First-principles data

monoclinic ordered BaGe0.5Si1.5O5 (space group P2_1, no. 4) by r²SCAN => conventional cell volume (32 atoms) 494.4 Å³
tetragonal silver indium antimonide (Ag6InSb) (space group P4/mmm, no. 123) by r²SCAN => cell volume 150.8 Å³, number of atoms in the cell 8
NiZn3 (space group I4/mmm) by optB88-vdW => unit-cell volume 100.4 Å³, number of formula units Z 2
monoclinic potassium thorium copper sulfide (K2ThCu2S4) (space group C2/m, no. 12) by PBEsol => cell volume V (Z = 2) 402.8 Å³
half-Heusler YPdBi (space group F-43m, no. 216) by r²SCAN => cell volume 299.1 Å³, number of formula units Z 4
orthorhombic Sc2SSe2 (space group Immm, no. 71) by r²SCAN => unit cell volume 232.8 Å³, number of atoms in the cell 10
HfZr2AlN (space group Cmcm) by HISS => conventional cell volume (20 atoms) 340.9 Å³
orthorhombic Mg-V-Sn compound Mg14VSn (space group Amm2, no. 38) by r²SCAN => volume of the conventional unit cell 700.5 Å³, number of formula units Z 2
tetragonal strontium hafnium lead oxide (Sr2HfPbO6) (space group P4/mmm, no. 123) by SevenNet-0 (machine-learned potential) => unit-cell volume 149.0 Å³, number of atoms in the cell 10
trigonal Sr9H14O2 (space group P-3, no. 147) by r²SCAN => conventional cell volume (25 atoms) 460.2 Å³
orthorhombic Nb-Ru compound Nb5Ru (space group Cmmm, no. 65) by PBEsol => volume of the unit cell 200.5 Å³, number of atoms in the cell 12
monoclinic barium strontium fluoride (BaSr3F8) (space group C2/m, no. 12) by PBEsol => unit cell volume 402.6 Å³, number of formula units Z 2
orthorhombic Sc-Ti-Ru compound ScTi2Ru3 (space group Cmmm, no. 65) by r²SCAN => cell volume (12 atoms) 179.9 Å³
CsLiH2 (space group R3m) by PBEsol => unit cell volume (hexagonal axes) 216.3 Å³, number of formula units Z 3, volume per atom 18.02 Å³
orthorhombic La-Mn-Al compound LaMn2Al10 (space group Cmcm, no. 63) by r²SCAN => unit cell volume (52 atoms) 867.4 Å³
monoclinic hafnium palladium silicide (Hf15PdSi16) (space group Cm, no. 8) by r²SCAN => unit cell volume (64 atoms) 1081 Å³
cubic V-Cu-Co compound V6CuCo (space group Pm-3, no. 200) by PBEsol => cell volume 98.22 Å³, number of atoms in the cell 8, volume per atom 12.28 Å³
rhombohedral lithium silver indium chloride (LiAg2InCl6) (space group R3, no. 146) by PBEsol => cell volume V (hexagonal axes) 657.3 Å³, number of atoms in the cell 30
tetragonal scandium titanium phosphide (ScTiP) (space group P4/nmm, no. 129) by r²SCAN => volume of the conventional unit cell (6 atoms) 99.69 Å³, volume per atom 16.62 Å³
orthorhombic rubidium copper oxide (RbCuO2) (space group Cmcm, no. 63) by SevenNet-l3i5 (machine-learned potential) => unit cell volume (16 atoms) 323.8 Å³
trigonal lithium tantalum vanadium oxide (Li3Ta2VO9) (space group P3c1, no. 158) by r²SCAN => unit-cell volume (Z = 2) 303.3 Å³
rhombohedral Mg-Ni-Ag compound Mg2NiAg3 (space group R-3m, no. 166) by r²SCAN => unit cell volume (hexagonal axes) 316.1 Å³, number of formula units Z 3
monoclinic Cu14ZnB22O33 (space group Cm, no. 8) by r²SCAN => cell volume V 1492 Å³, number of atoms in the cell 140, volume per atom 10.66 Å³
monoclinic Zr6In3CAs2 (space group Cm, no. 8) by LDA => conventional cell volume 484.9 Å³, number of formula units Z 2, volume per atom 20.21 Å³
1T-MoTe2 by BEEF-vdW => cell volume (3 atoms) 81.01 Å³, volume per atom 27.00 Å³
monoclinic beryllium zinc telluride (BeZn3Te4) (space group Cm, no. 8) by MACE-MPA-0 (machine-learned potential) => cell volume V 895.5 Å³, number of formula units Z 4
Pt by PBEsol => unit-cell volume (4 atoms) 60.49 Å³
orthorhombic Ti2CN (space group Cmmm, no. 65) by r²SCAN => unit-cell volume 314.6 Å³, number of formula units Z 8, volume per atom 9.832 Å³
1T-TiSe2 by optB88-vdW => volume of the unit cell (3 atoms) 68.15 Å³
orthorhombic lanthanum indium telluride (LaInTe2) (space group Amm2, no. 38) by r²SCAN+rVV10 => unit cell volume (8 atoms) 248.2 Å³, volume per atom 31.02 Å³
trigonal GeInSb3S7 (space group P3m1, no. 156) by rVV10 => cell volume V (12 atoms) 288.5 Å³
tetragonal silver aluminum telluride (AgAlTe2) (space group I-42d, no. 122) by r²SCAN => unit cell volume 491.2 Å³, number of atoms in the cell 16